First-principles data

[r²SCAN] MnAu2Zn6 [C2/m]: hull distance = 52 meV atom⁻¹, atomisation energy per atom = 2.23 eV per atom, electronic density of states at the Fermi level N(EF) = 0.30 per eV per atom, bare electronic specific heat coefficient γ = 6.39 mJ/(mol K²), mass per unit volume = 10.38 g/cm^3, formation enthalpy with spin-orbit coupling = -0.145 eV per atom
[PBEsol+DMFT] B2 NiGa [Pm-3m]: γ = 2.120 mJ/(mol K²)
[r²SCAN] full-Heusler Co₂MnGe: constant-volume heat capacity at 50 K = 12.0 J/(mol K), constant-volume heat capacity at 100 K = 47.6 J/(mol K), constant-volume heat capacity at 200 K = 80.8 J/(mol K), constant-volume heat capacity at 298 K = 90.4 J/(mol K), constant-volume heat capacity at 600 K = 97.2 J/(mol K), constant-volume heat capacity at 1000 K = 98.8 J/(mol K)
[r²SCAN] Eu₃VO₆ [Cmc2₁, orthorhombic]: hull distance = 0.0 meV atom⁻¹, atomisation energy per atom = 6.00 eV per atom, electronic density of states at the Fermi level N(EF) = 0.96 per eV per atom, bare electronic specific heat coefficient γ = 22.7 mJ/(mol K²), mass per unit volume = 6.58 g/cm^3
[r2SCAN+rVV10] In3Se [Cmmm]: hull distance = 76 meV atom⁻¹, atomisation energy per atom = 2.91 eV per atom, electronic density of states at the Fermi level N(EF) = 0.38 per eV per atom, bare electronic specific heat coefficient γ = 3.60 mJ/(mol K²), mass per unit volume = 6.63 g/cm^3
[r2SCAN+rVV10] Ag₂MgSnSe₄ [I4̄2m, tetragonal]: constant-volume heat capacity at 50 K = 85.6 J/(mol K), constant-volume heat capacity at 100 K = 141.6 J/(mol K), constant-volume heat capacity at 200 K = 180.0 J/(mol K), constant-volume heat capacity at 298 K = 190.4 J/(mol K), constant-volume heat capacity at 600 K = 196.8 J/(mol K), constant-volume heat capacity at 1000 K = 198.4 J/(mol K)
[r2SCAN, quasi-harmonic to first order, at constant pressure, with the electrons' part, if any] calcium ferrite-type CaAl₂O₄: r2SCAN isobaric heat capacity at 300 K = 123.9 J/(mol K) [measured: CaAl2O4 (P21/c): heat capacity = 118 J/(mol K) (powder, 298 K, adiabatic calorimetry)]
[r²SCAN] CoNiRh₂ [I4̄m2, tetragonal]: hull distance = 39 meV atom⁻¹, atomisation energy per atom = 5.04 eV per atom, electronic density of states at the Fermi level N(EF) = 0.81 per eV per atom, bare electronic specific heat coefficient γ = 7.64 mJ/(mol K²), mass per unit volume = 10.64 g/cm^3
[GGA-PBEsol] CdHg₂S₃ [I4̄m2, tetragonal]: lowest q = 0 optical phonon frequency ν_opt (minus sign if imaginary) = 26.18 cm-1, average linear thermal expansion coefficient at 300 K = 3.031 10⁻⁶/K, Grüneisen constant γ at 300 K = 0.359, isobaric heat capacity at 300 K = 140.34 J/(mol K), absolute entropy at 298.15 K = 247.38 J/(mol K)
[r2SCAN, harmonic] ordered Sn₀.₂₅Ge₀.₂₅Si₀.₅ [I4̄2d, tetragonal]: ratio of the frequencies just above and just below the lowest phonon gap in r2SCAN (1 for a gapless spectrum) = 1.47, r2SCAN ZPE = 44.5 meV atom⁻¹, vibrational contribution to the entropy at 298 K using the r²SCAN functional = 27.6 J/(mol K)
[r²SCAN] Sr₃Mg₈Zn₃ [Immm, orthorhombic]: hull distance = 71 meV atom⁻¹, atomisation energy per atom = 1.74 eV per atom, electronic density of states at the Fermi level N(EF) = 0.51 per eV per atom, bare electronic specific heat coefficient γ = 16.8 mJ/(mol K²), mass per unit volume = 2.88 g/cm^3
[PBEsol+DMFT] Ti₅Co₄Ag [P4/mmm, tetragonal]: γ = 48.65 mJ/(mol K²)
[PBEsol+DMFT] NiLiAs [F4̄3m, cubic]: γ = 4.947 mJ/(mol K²)
[r²SCAN] Pd₃Au₂Bi [Cmmm, orthorhombic]: hull distance = 34 meV atom⁻¹, atomisation energy per atom = 3.72 eV per atom, electronic density of states at the Fermi level N(EF) = 0.40 per eV per atom, bare electronic specific heat coefficient γ = 5.70 mJ/(mol K²), mass per unit volume = 14.58 g/cm^3, formation enthalpy with spin-orbit coupling = -0.116 eV per atom
[r2SCAN+rVV10, harmonic] SrCoSi [P4/nmm, tetragonal]: ratio of the frequencies just above and just below the lowest phonon gap in r2SCAN (1 for a gapless spectrum) = 1.37, r2SCAN ZPE = 41.2 meV atom⁻¹, vibrational contribution to the entropy at 298 K using the r²SCAN functional = 86.1 J/(mol K)
[r²SCAN] Sr₆InSi₂ [Immm, orthorhombic]: hull distance = 54 meV atom⁻¹, atomisation energy per atom = 2.90 eV per atom, electronic density of states at the Fermi level N(EF) = 0.65 per eV per atom, bare electronic specific heat coefficient γ = 13.68 mJ/(mol K²), mass per unit volume = 3.52 g/cm^3